DFT results

Ba-Ni-Cu-Zn compound BaNiCuZn (space group R3m, no. 160); r2SCAN meta-GGA; size of the Ni NMR quadrupolar coupling C_Q 16.1 MHz; highest ν_NQR(Ni) 8.06 MHz; main component V_zz of the EFG tensor at Cu 6.67 ×10²¹ V/m²; asymmetry parameter of the electric field gradient at Cu 0.00; size of the Cu NMR quadrupolar coupling C_Q 35.5 MHz; highest ν_NQR(Cu) 17.7 MHz
C13H14BrCuN3O6 (space group P-1, no. 2); r²SCAN+rVV10; size of the Br NMR quadrupolar coupling C_Q 555 MHz; highest ν_NQR(Br) 278 MHz
sodium cobalt gold hydride (Na2CoAuH6) (space group P-3m1, no. 164); r2SCAN meta-GGA; size of the Co NMR quadrupolar coupling C_Q 38.8 MHz; highest ν_NQR(Co) 8.32 MHz; main component V_zz of the EFG tensor at H 0.97 ×10²¹ V/m²; asymmetry parameter of the electric field gradient at H 0.07; size of the H NMR quadrupolar coupling C_Q 0.067 MHz; highest ν_NQR(H) 0.051 MHz
YbCaH2Cl2 (space group P4mm, no. 99); r2SCAN meta-GGA; size of the H NMR quadrupolar coupling C_Q 0.0037 MHz; highest ν_NQR(H) 0.0029 MHz